a learned potential, on a structure that the potential relaxed and DFT didn't run on WSi (P213) finished: volume of the MLFF-optimized structure without DFT optimization = 14.28 Å³/atom, E_f (MLIP energy and geometry, not DFT-relaxed) = -0.164 eV/atom, MLP-predicted formation energy with respect to competing phases for a structure relaxed by the MLP only, without DFT = 61 meV atom⁻¹